Calculated properties

- RbSnP [P3m1]: r2SCAN conventional cell volume (3 atoms) 95.17 Å³
- InAlAsP [P222_1]: PBEsol conventional cell volume 191.9 Å³, number of atoms in the cell 8